First-principles data

| Formula | Space group | Functional | Result |
|---|---|---|---|
| CrB-type MoB | - | DFT (r2SCAN) | average second-order on-site IFC of Mo atoms 281 N/m; average second-order on-site IFC of B atoms 211 N/m |
| Mn2P2O7 | P21/c | r2SCAN+U | average second-order on-site IFC of Mn atoms 136 N/m; average second-order on-site IFC of P atoms 1003 N/m; average second-order on-site IFC of O atoms 354 N/m |
| Ruddlesden–Popper Sr₄Ru₃O₁₀ | Cmce, #64 | DFT (r2SCAN) | average second-order on-site IFC of Sr atoms 102 N/m; average second-order on-site IFC of Ru atoms 444 N/m; average second-order on-site IFC of O atoms 160 N/m |
| MnPSe₃ | C2/m, #12 | r2SCAN+rVV10 | average second-order on-site IFC of Mn atoms 63 N/m; average second-order on-site IFC of P atoms 296 N/m; average second-order on-site IFC of Se atoms 122 N/m |